Simulation summary

formula & symmetry & case & theory & remark & result & experimental value \\
\hline
BaMnO$_{3}$ & P$\bar{6}$m2 & - & r2SCAN & - & modulus of elasticity in shear 64 GPa; tensile modulus 163 GPa & - \\
O$_{6}$ScY$_{3}$ & Cmc2$_{1}$ & - & r2SCAN & - & mean atomic volume 13 Å³ per atom & - \\
MnO$_{6}$TeZn & P$\bar{3}$1c & - & r2SCAN+U & - & enthalpy of formation -1.5 eV/atom & - \\
Ca2Au3Al4Ge & P-4m2 & - & r2SCAN & - & Drude plasma energy ħΩ_p 5.13 eV; rms band velocity at the Fermi level 7.05 ×10⁵ m/s; product of resistivity and mean free path 13.7 ×10⁻¹⁶ Ω m²; minimum plasma energy ħω_p 3.44 eV; largest principal plasma frequency 5.80 eV; ρλ along the most favorable axis 10.9 ×10⁻¹⁶ Ω m² & - \\
Al$_{2}$Mg$_{2}$S$_{3}$Te$_{2}$ & P$\bar{3}$m1 & - & rVV10 & - & stiffness matrix element C13 14.22 GPa; stiffness matrix element C33 57.92 GPa; stiffness matrix element C44 12.78 GPa; Poisson's ratio ν$_{H}$ in the Hill approximation 0.271 & - \\
Cu$_{2}$KP$_{2}$Th & P$\bar{3}$m1 & - & r2SCAN & - & DOS-weighted average of E − E$_{F}$ over occupied Cu 3d states -3.66 eV; P 3p orbital occupancy per atom 4.1; DOS-weighted average of E − E$_{F}$ over occupied P 3p states -3.39 eV & - \\
C$_{5}$H$_{4}$N$_{2}$O$_{5}$Sr & P2$_{1}$/c & - & r2SCAN+rVV10 & - & hole effective mass m$_{h}$* normal to the (001) plane 4.6 m0; m*$_{h}$,b 17 m0; m$_{h}$* along a 22 m0 & - \\
L12 FePd3 & Pm-3m & - & r2SCAN & - & interband ε$_{2}$ at 0.5 eV 45; interband ε$_{2}$ at 0.75 eV 37; interband ε$_{2}$ at 1 eV 45; interband ε$_{2}$ at 1.25 eV 45; interband ε$_{2}$ at 1.5 eV 35; interband ε$_{2}$ at 2 eV 30 & - \\
YOF(0001)/AgScO$_{2}$(01$\bar{1}$2) interface, coincidence cell 2 & - & - & r2SCAN+rVV10 & - & work per unit area to separate the interface into two free surfaces 0.749 J/m^2; shortest interfacial contact distance 2.17 angstrom; interface dipole (ID) -0.0740 eV & - \\
CrNi$_{2}$O$_{6}$Sn & R3 & - & r2SCAN+U & - & mean atomic volume 10 Å³ per atom & - \\
Ta$_{2}$Ni(211)/Ba$_{2}$PbO$_{4}$(001) interface & - & - & r2SCAN+rVV10 & this method failed a lab check: work of separation & work per unit area to separate the interface into two free surfaces 3.11 J/m^2 & - \\
pyrochlore Lu$_{2}$O$_{7}$Ti$_{2}$ & - & at a pressure of 1.5 GPa & HSE06 & - & calculated minimum direct band gap 4.364 eV & - \\
CrRhIr & I4mm & - & r2SCAN & - & Cr 3d contribution to N(E$_{F}$) in states per eV per Cr atom 0.58; Rh 4d contribution to N(E$_{F}$) in states per eV per Rh atom 0.86; Ir 5d contribution to N(E$_{F}$) in states per eV per Ir atom 0.86 & - \\
CNNaS & Pnma & - & the study of doping limits (r2SCAN+rVV10, against HSE06's band edges) & - & upper limit of the Fermi level under n-type doping, measured down from the CBM 2.11 eV; p-type doping limit relative to the valence band maximum 0.84 eV & - \\
Au$_{5}$Ca & F$\bar{4}$3m & - & HSE06 & - & calculated E$_{gap}$ 0.0 eV & band gap = 0 eV (AuBe5 type, a metal, no gap) \\
Ba$_{2}$Cu$_{2}$LaNbO$_{8}$ & I4/mcm & - & r2SCAN+U & - & Ba 5p orbital occupancy per atom 5.9; occupied Ba 5p band center relative to the valence band maximum -10.94 eV; La 5d orbital occupancy per atom 1.2; occupied La 5d band center relative to the valence band maximum -2.71 eV; La 4f orbital occupancy per atom 0.2; occupied La 4f band center relative to the valence band maximum -1.48 eV & - \\
Al$_{3}$HfNi$_{12}$ & P4/mmm & - & r2SCAN & - & second-order elastic constant C$_{11}$ 288 GPa; second-order elastic constant C$_{12}$ 151 GPa; second-order elastic constant C$_{13}$ 165 GPa; second-order elastic constant C$_{33}$ 272 GPa; second-order elastic constant C$_{44}$ 143 GPa; second-order elastic constant C$_{66}$ 135 GPa & - \\
HfZrTi2Ni4Si4 & Cm & +1.6% uniaxial strain along [100] & r2SCAN & - & mean density of states in a window of roughly ±0.4 eV centred on E$_{F}$ 0.585 states/eV per atom & - \\
AuCs$_{2}$GaH$_{6}$ & Cm & - & r2SCAN & - & lowest optical-branch frequency at the BZ center (negative for an imaginary mode) 34.66 1/cm & - \\
NSiZr$_{2}$ & Immm & - & LDA & - & mean density of states in a window of roughly ±0.2 eV centred on E$_{F}$ 0.567 states/eV per atom; ⟨v$_{F}$⟩ 3.509 10⁵ m/s & - \\
cubic CaO$_{3}$Ti & - & O 1s photoelectron line, reference: IrO2, in space group 136 & r2SCAN & - & binding energy relative to the valence band maximum 527.90 eV; shift in binding energy -2.10 eV; core-level shift excluding final-state screening -3.28 eV; final-state contribution to the CLS 1.18 eV & - \\
CaN$_{2}$Zr & R$\bar{3}$m & - & HSE06 & - & enthalpy of formation -1.6 eV/atom & - \\
AuCuIn$_{2}$S$_{4}$ & I$\bar{4}$ & - & r2SCAN+rVV10 & doubtful: it includes the strain energy of another functional's geometry & enthalpy of formation -0.5 eV/atom & - \\
Bi$_{3}$Pd$_{4}$Sr$_{2}$ & Cmce & - & r2SCAN & - & resistivity–mean free path product along the worst axis 30.8 ×10⁻¹⁶ Ω m² & - \\
La2Ir4Ge3Sb & P-4m2 & - & r2SCAN & - & Sb 5p contribution to N(E$_{F}$) in states per eV per Sb atom 0.18 & - \\
Ge$_{2}$LiNd & Pnma & - & r2SCAN & - & compression modulus 62 GPa & - \\
C$_{4}$CaMg$_{3}$O$_{12}$ & R32 & for T = 600 K & r2SCAN & - & heat capacity at constant volume (C$_{v}$) 3.34 MJ/(m³ K) & - \\
C$_{20}$H$_{11}$NO$_{2}$ & C2/c & - & r2SCAN+rVV10 & - & C 2p orbital occupancy per atom 2.7; occupied C 2p band center relative to the valence band maximum -5.22 eV; H 1s orbital occupancy per atom 0.7; occupied H 1s band center relative to the valence band maximum -6.02 eV; O 2p orbital occupancy per atom 4.6; occupied O 2p band center relative to the valence band maximum -3.27 eV & - \\
RbTiSe2S & P-1 & - & r2SCAN+rVV10 & - & energy offset between the first and second valence bands 0.61 eV & - \\
In$_{5}$Mg$_{6}$Sr$_{3}$ & Immm & - & r2SCAN & - & width of the hyperbolic region 0.00 eV; average imaginary part of the interband relative permittivity (800–2500 nm) 33 & - \\
BeCrCs$_{2}$S$_{4}$ & Fddd & - & HSE06 & - & calculated E$_{g}$ (direct) 2.23 eV & - \\
Mg6Al7 & R-3m & - & r2SCAN & - & bulk resistivity at room temperature 10 μΩ·cm & - \\